DFT results

r2SCAN+U+rVV10 predicts that monoclinic Cu13O7 [C2/m] has a D_calc of 5.98 g/cc and an E_compound − E_competing phases of 47 meV atom⁻¹.
r2SCAN+rVV10 predicts that monoclinic KPb2SbCl8 [P2/m] has an EFG tensor eigenvalue Vzz for Sb of 1.66 ×10²¹ V/m², an antimony electric field gradient (EFG) asymmetry parameter of 0.70, an absolute value of the nuclear quadrupole coupling constant of antimony of 21.8 MHz and a highest ν_NQR(Sb) of 6.07 MHz.
PBEsol gives NbP2 [C2/m] a magnetic moment per atom of 0.00 μB per atom.
PET-MAD-S 1.6 (machine-learned potential) predicts that TiAl3-type TaPd3 (+3.6% uniaxial strain along [100]) has a strain energy of 8.123 meV atom⁻¹ and a uniaxial stress (+ tensile, − compressive) of 4.843 GPa.
r2SCAN gives tetragonal Ba2Pt3CuGa4 [P-4m2] a real part ε1 of the complex permittivity for 633 nm light of -7.5 and an imaginary part of the dielectric function at 633 nm of 16.
full matrix elements in PBEsol, on HSE06's bands predicts that monoclinic ordered In0.5Ga0.5AlO3 [C2/c] (remark: not converged) has a μh from full matrix elements of 3 cm² V⁻¹ s⁻¹.
r2SCAN gives hexagonal WAl5 [P6322] a density of states at the Fermi level of 0.15 per eV per atom.
r2SCAN gives Tl3V5O14 [P31m] a vibrational free energy at 50 K of 65 meV atom⁻¹, a vibrational free energy at 100 K of 61 meV atom⁻¹, a vibrational free energy at 200 K of 45 meV atom⁻¹, a vibrational free energy at 298 K of 22 meV atom⁻¹, a vibrational free energy at 600 K of -86 meV atom⁻¹ and a vibrational free energy at 1000 K of -283 meV atom⁻¹.
r2SCAN+U gives orthorhombic Sr2BiFeO6 [Cmc21] a ΔHf of -2.04 eV per atom.
r2SCAN+U predicts that Mn(BF4)2 [Pnma] has a b-axis hole effective mass of 5.5 m_0.
PBE0 gives C on Si's site next to a vacancy of O in alpha-quartz SiO2 [P3221] (remark: some electrons of C_Si–v_O(-3) may be the host's own; C_Si–v_O(-3) may not be converged) a trap level Et − Ev (2-/3-) of 8.13 eV.
r2SCAN gives AuBe5-type GdCu5 a reflectivity (450 nm) of 56 %, a reflectivity (550 nm) of 55 %, a reflectivity (633 nm) of 60 % and a reflectivity (650 nm) of 59 %.
r2SCAN+rVV10 predicts that La5Sb2As2 [Cmce] has a Bader partial charge averaged over La sites of 1.39 e, a Bader partial charge averaged over Sb sites of -1.72 e and a Bader partial charge averaged over As sites of -1.74 e.
PBEsol+DMFT at 600 K with a fixed double counting predicts that tetragonal CuCoSe2 [P-42m] (double counting: fixed, bands: pbesol, kelvin: 600) has a magnetic-ion character at the poorer band edge in DMFT, set to 0 if gapless or if a wide band determines the gap of 0.00 %.
r2SCAN gives orthorhombic Ni2CuAl [Pmma] a D_calc of 7.69 g/cc, an E_compound − E_competing phases of 2 meV atom⁻¹, a cohesive energy per atom of 4.58 eV per atom and a total density of states (TDOS) at EF of 0.23 per eV per atom.
r2SCAN gives orthorhombic Ni3Cu3In2 [Pmmm] a cell volume per atom of 13.1 Å3/atom.
PBEsol gives tetragonal TiNi2Si2 [I4/mmm] an electronic density of states near the Fermi level (within about 0.2 eV) of 0.765 states/eV per atom, an arithmetic mean of the Voigt and Reuss shear moduli of 68.02 GPa, a modulus of elasticity (Hill average) of 181.3 GPa, a single-crystal elastic constant C11 of 222.0 GPa, a single-crystal elastic constant C12 of 141.5 GPa and a single-crystal elastic constant C13 of 154.7 GPa.
r2SCAN predicts that GeB2S4 [Cccm] has an E above hull of 125 meV atom⁻¹, a cohesive energy per atom of 4.33 eV per atom and a D_calc of 3.10 g/cc.
r2SCAN+U gives rhombohedral Co10Ge3O16 [R-3m] a 298 K rms displacement ⟨u_c²⟩^(1/2) of cobalt atoms of 0.068 Å, an rms displacement of Co perpendicular to c at 298 K of 0.068 Å, a 298 K rms displacement ⟨u_c²⟩^(1/2) of germanium atoms of 0.057 Å, an rms displacement of Ge perpendicular to c at 298 K of 0.057 Å, a 298 K rms displacement ⟨u_c²⟩^(1/2) of oxygen atoms of 0.072 Å and an rms displacement of O perpendicular to c at 298 K of 0.072 Å.
r2SCAN+U gives CuGaRhO4 [Imma] a calculated Eg (direct) of 0.26 eV.
r2SCAN+U predicts that Li2SrNpBr8 [P-1] has a magnetic moment per atom of 0.25 μB per atom.
r2SCAN gives tetragonal ordered Hg0.25Cd0.25Zn0.5S [I-42m] a DOS effective mass of electrons mde of 0.15 m_0, a hole DOS mass of 1.38 m_0, a minimum energy separation to the next conduction band for states near the CBM of 2.47 eV, a smallest principal value of the conduction-band effective mass tensor of 0.16 m_0, an electron effective mass in the heaviest direction of 0.17 m_0 and an energy separation between the CBM and the opposite-spin conduction band edge of 0.00 eV.
isotropic Eliashberg theory in r2SCAN predicts that orthorhombic Zr3GeO [Cmcm] has a superconducting transition temperature from isotropic Eliashberg theory of 0.1 K.
r2SCAN+rVV10 predicts that CsU2S4 [P2/m] has a cell volume per atom of 33.5 Å3/atom.
AFQMC on cohesion (against r2SCAN) gives wurtzite-derived Zn2PN3 an AFQMC correction to the cohesive energy of 0.02 eV per atom.
r2SCAN predicts that orthorhombic ZnInON [Pmc21] has a stiffness matrix element C11 of 235 GPa, a stiffness matrix element C12 of 121 GPa, a stiffness matrix element C13 of 103 GPa, a stiffness matrix element C22 of 190 GPa, a stiffness matrix element C23 of 91.4 GPa and a stiffness matrix element C33 of 187 GPa.
r2SCAN+rVV10 gives orthorhombic Cu2AlSe3 [Imm2] (face: (1 0 0)) an A({100})/A_total from the Wulff construction of 22 %.
r2SCAN gives Ni8Ir2Zn [C2/m] a stiffness matrix element C44 of 146 GPa, a stiffness matrix element C55 of 65.7 GPa, a stiffness matrix element C66 of 138 GPa, a stiffness matrix element C15 of -28.7 GPa, a stiffness matrix element C25 of 0.7 GPa and a stiffness matrix element C35 of 15.0 GPa.
r2SCAN predicts that hexagonal LaPtSnH2 [P63/mmc] has a Bader partial charge averaged over La sites of 1.68 e, a Bader partial charge averaged over Pt sites of -1.09 e, a Bader partial charge averaged over Sn sites of 0.04 e and a Bader partial charge averaged over H sites of -0.32 e.
r2SCAN predicts that orthorhombic Am2PN4 [Pnma] has a first-neighbor distance r(P–N) of 1.62 Å and a first-neighbor distance r(Am–N) of 2.22 Å.
r2SCAN predicts that Ba3Au2Zn2P4 [P-3m1] (at 6 GPa) has an electronic density of states near the Fermi level (within about 0.4 eV) of 0.150 states/eV per atom.
r2SCAN with HSE06 band edges predicts that Pr incorporated on the Cd sublattice (Pr_Cd) in cubic ordered Cd0.75Zn0.25S [P-43m] (in the growth that favours it most) has a formation energy in the +1 charge state with the Fermi level at the valence band maximum of -0.58 eV and a formation energy in the 0 charge state with the Fermi level at the valence band maximum of 1.73 eV.